Computed values

According to r2SCAN, orthorhombic CaMgNi$_{2}$In$_{4}$ in Amm2, orthorhombic has a nearest-neighbour Ni–In distance of 2.64 Å, a nearest-neighbour Mg–Ni distance of 2.77 Å and a nearest-neighbour Ca–Ni distance of 2.83 Å.
According to r2SCAN, tetragonal Y$_{3}$Cu$_{2}$Zn in P4/mmm, tetragonal has a spectral width of the indefinite-permittivity range of 0.00 eV and an average interband ε₂ between 800 and 2500 nm of 32.
According to r2SCAN, the rhombohedral Ni$_{4}$AlGe$_{3}$ (01$\bar{1}$2) surface in R3, rhombohedral (non-spin-polarized) has a surface formation energy of 0.99 J/m^2.
At the r2SCAN level, tetragonal Hf$_{5}$Ag in P4/mmm, tetragonal shows a cell volume per atom of 21.4 Å³/atom.
At the HSE06 level, interstitial N in tetragonal Sr$_{3}$BN$_{3}$ in P4/mmm, tetragonal shows a (1+/0) defect level above the top of the valence band of 0.64 eV, a (1+/0) defect level below the bottom of the conduction band of 0.69 eV, a (0/1-) defect level above the top of the valence band of 0.85 eV and a (0/1-) defect level below the bottom of the conduction band of 0.48 eV.
According to r2SCAN, orthorhombic Ca$_{16}$Mg$_{3}$Sn$_{13}$ in Amm2, orthorhombic has an orbital-resolved DOS at E$_{F}$ for Ca 3d (eV⁻¹ per Ca atom) of 0.22, an orbital-resolved DOS at E$_{F}$ for Sn 5s (eV⁻¹ per Sn atom) of 0.005 and an orbital-resolved DOS at E$_{F}$ for Sn 5p (eV⁻¹ per Sn atom) of 0.49.
At the r2SCAN level, rhombohedral LaY$_{3}$Al$_{4}$O$_{12}$ in R32, rhombohedral shows a mass per unit volume of 5.68 g/cm³.
According to r2SCAN + spin-orbit coupling, n-type carriers in trigonal Na$_{3}$InCl$_{6}$ in P$\bar{3}$1c, trigonal has a highest power factor normalised by the relaxation time at 300 K of 3.2 ×10¹⁰ W/(m K² s).
At the PET-MAD-S 1.6 (machine-learned potential) level, orthorhombic Ru$_{7}$Ir in Cmm2, orthorhombic shows a softest optical mode frequency at q = 0 (negative if unstable) of 101.0 cm^-1.
At the r2SCAN level, hexagonal Mg$_{3}$RhPd$_{2}$In$_{3}$ in P$\bar{6}$2m, hexagonal shows a σ$_{abs}$/V for a small spherical nanoparticle in water at λ = 400–700 nm of 22 μm²/μm³ and a σ$_{abs}$/V for a small spherical nanoparticle in water at λ = 700–1350 nm of 4.2 μm²/μm³.
At the r2SCAN level, tetragonal Cu$_{15}$Al$_{4}$Si in P4/mmm, tetragonal shows an average Bader volume per Cu atom of 13.2 Å³, an average Bader volume per Al atom of 7.2 Å³ and an average Bader volume per Si atom of 13.4 Å³.
According to r2SCAN, ScIr6Si4 in P-6m2 (remark: metallic, and in good metals electrons carry most of the heat) has a K/G of 2.45, a longitudinal sound velocity of 5.46 km s⁻¹, a S-wave velocity V$_{S}$ of 2.81 km s⁻¹, a Debye velocity of 3.14 km s⁻¹, a Debye temperature θ$_{D}$ of 385 K and a minimum lattice thermal conductivity of 1.0 W/m-K.